DFT results

r²SCAN gives CaIrO8Ti2 in Cmmm a B_0 of 192 GPa.

GGA-PBEsol gives BaCaMo4O8 in Amm2 a B_0 of 203 GPa.

r²SCAN predicts that MgWMoN4 in R3m has a B_0 of 300 GPa.

r²SCAN predicts that YIrGe in Pnma has a B_0 of 144 GPa.

r2SCAN+rVV10 predicts that BaMnSi in P4/nmm has a B_0 of 32 GPa.

r²SCAN gives BiCuPtS3 in P212121 a B_0 of 72 GPa.

r²SCAN predicts that CaCuP in P63/mmc has a B_0 of 80 GPa.

r²SCAN predicts that Cu3Ni4 in I4/mmm has a B_0 of 192 GPa.

r²SCAN predicts that In3ZnZr12 in P4/mmm has a B_0 of 99 GPa.

r²SCAN predicts that Au2Ca2Ga3In in Cm has a B_0 of 71 GPa.

vdW-DF-cx predicts that thallium arsenic selenide in R3m has a B_0 of 25 GPa.

GGA-PBEsol predicts that IrPtGe4 in P4/mmm has a B_0 of 148 GPa.